Crystal, Symmetry, System, Method, Remark, Result
thallium aluminum molybdate, #164, -, DFT-PBEsol, -, "wavenumber of the lowest-lying optical phonon at the Brillouin zone centre (negative if imaginary) 26.85 1/cm; relative permittivity ε_r (electronic contribution, averaged over directions) 3.450; directionally averaged long-wavelength refractive index 1.857"
BaGa2Sn2, #139, -, DFT-r2SCAN, -, average interband ε₂ between 800 and 2500 nm 13
Au3NbTe4, P-43m, F on Te's site, DFT-HSE06, -, (+/0) donor level above the valence band 0.87 eV; (+/0) donor level below the conduction band 0.70 eV; (0/−) acceptor level above the valence band 1.39 eV; (0/−) acceptor level below the conduction band 0.19 eV
YCuSnSe2S, #63, -, DFT-r2SCAN, -, electron mass parallel to the b-axis 0.46 m0; electron effective mass along a 0.47 m0; electron m* (∥ c) 2.3 m0
Mg3AsN, P4/mbm, -, DFT-r2SCAN, -, mean Bader basin volume V_Bader of Mg 5.6 Å3; mean Bader basin volume V_Bader of As 38.2 Å3; mean Bader basin volume V_Bader of N 19.5 Å3
EuSb2O4Cl, #123, -, DFT-r2SCAN, -, shortest Sb–O bond length 2.16 angstrom; shortest Eu–O bond length 2.39 angstrom; shortest Sb–Cl bond length 3.32 angstrom
MgPd2Pt, #225, -, DFT-r2SCAN, -, Im ε_inter at ħω = 3 eV 12; Im ε_inter at ħω = 5 eV 6.5
luzonite-type In0.25Ga0.75N, -, valence-band holes, HSE06+SOC, -, 300 K Seebeck coefficient when doped to 1e+18 carriers per cubic centimeter 652 μV K⁻¹; 300 K Seebeck coefficient when doped to 1e+19 carriers per cubic centimeter 454 μV K⁻¹; 300 K Seebeck coefficient when doped to 1e+20 carriers per cubic centimeter 260 μV K⁻¹; 300 K Seebeck coefficient when doped to 1e+21 carriers per cubic centimeter 94 μV K⁻¹
Mg6CuGa2, P-62m, -, WC, -, mean density of states in a window of roughly ±0.2 eV centred on E_F 0.379 states/eV per atom
KF(100)/CaGa4O7(110), -, -, r2SCAN+rVV10, -, work per unit area to separate the interface into two free surfaces 0.925 J/m²; shortest film–substrate distance 1.87 angstrom; interfacial dipole energy -2.49 eV
Pd(111) on BaO-ended BaZrO3(001) (cubic perovskite structure), -, -, r2SCAN+rVV10, this method failed a lab check: a work of adhesion's change between two substrates, reversible work per unit area to separate the interface into two free surfaces 1.02 J/m²; interfacial work of adhesion (bounded above by 2γ of the metal) 1.02 J/m²; Young–Dupré contact angle 117 degrees
ordered In0.5Al1.5NAs, #156, -, DFT-PBEsol, -, V/N 17.3 Å³/atom
LiBa3Re2O9, #164, -, DFT-r2SCAN, -, g(E_F) 0.13 per eV per atom
In3BP2As2, #35, -, DFT-r2SCAN, -, effective mass of electrons 0.24 m0
MnCoPd6, P4/mmm, -, DFT-r2SCAN, -, magnetisation μ_0M 0.82 T; spin polarization at the Fermi level -53 %
YNi5As2, #71, -, DFT-r2SCAN, -, mean atoms-in-molecules (AIM) charge on Y 1.76 e; mean atoms-in-molecules (AIM) charge on Ni -0.11 e; mean atoms-in-molecules (AIM) charge on As -0.59 e
ScHCl2, P63/mmc, -, r2SCAN+rVV10, -, mean atoms-in-molecules (AIM) charge on Sc 1.90 e; mean atoms-in-molecules (AIM) charge on H -0.56 e; mean atoms-in-molecules (AIM) charge on Cl -0.67 e
RbYO2, #166, -, DFT-r2SCAN, -, specific heat capacity at constant volume c_V (T = 298 K) 0.420 J/(g K)
Mg2SeS, R-3m, F on S's site, r2SCAN with HSE06 band edges, -, number of singly occupied orbitals in the +1 charge state 0.00; number of singly occupied orbitals in the 0 charge state 1
BaErCuS3, #63, at 600 K, DFT-r2SCAN, -, median group velocity v_g of the heat carriers in the most thermally resistive direction 1.5 km/s; τ_median of heat carriers along the axis of smallest κ 7.7 ps
Mg3Zn2Se2Te3, R3m, +1% biaxial strain in the (10-10) plane, DFT-PBEsol, -, strain-induced change in total energy 1.293 meV per atom; mean in-plane stress σ_∥ (positive = tensile) 0.725 GPa
LuCr4Al8, #139, -, DFT-r2SCAN, -, Cr–Cr nearest-neighbor distance 2.59 angstrom; shortest Cr–Al bond length 2.60 angstrom; shortest Lu–Al bond length 3.11 angstrom
C4H6N2O, #43, -, r2SCAN+rVV10, -, energy above the hull (EAH) 198 meV per atom; E_coh 4.63 eV atom⁻¹; calculated density 1.42 g/cm³
LaZnGe, #194, -, DFT-r2SCAN, -, Im ε_inter at ħω = 3 eV 16; Im ε_inter at ħω = 5 eV 10
NaSrCu2Sb2, #164, -, r2SCAN+rVV10, -, B_0 43 GPa
RbNa2CrF6, #14, -, r2SCAN+U, -, formation energy from the elements -3.05 eV atom⁻¹
ordered Rb3AsTe0.5Se1.5S2, #11, start: r²SCAN, GW (G0W0@r2SCAN), -, theoretical E_gap 3.69 eV
C2H10N2O8P2Zn2, #15, -, r2SCAN+rVV10, -, mean atoms-in-molecules (AIM) charge on N -1.17 e; mean atoms-in-molecules (AIM) charge on H 0.34 e; mean atoms-in-molecules (AIM) charge on Zn 1.39 e; mean atoms-in-molecules (AIM) charge on C 0.28 e; mean atoms-in-molecules (AIM) charge on P 3.87 e; mean atoms-in-molecules (AIM) charge on O -1.52 e
Cu2ZnSiTe2S2, Fmm2, -, DFT-HSE06, -, "theoretical smallest direct band-gap energy E_g,dir 0.96 eV; theoretical E_gap with SO coupling 0.95 eV; theoretical lowest direct energy gap with spin–orbit effects 0.95 eV"
ZnSiTeO6, P-31c, -, DFT-r2SCAN, without LO-TO splitting, top zone-centre optical mode 824 1/cm
ordered Ba0.2Ca0.8Pd, #123, -, DFT-r2SCAN, -, C11 83.3 GPa; C12 38.1 GPa; C13 43.3 GPa; C33 87.8 GPa; C44 20.3 GPa; C66 25.0 GPa
Zr2PtIrSi2, #31, -, PET-OMAD-S (machine-learned potential), without LO-TO splitting, top zone-centre optical mode 381 1/cm